* triclinic WFeZn2O6 in P1, #1: r²SCAN+U abs(m_spin) on Fe (SOC) 3.40 μ_B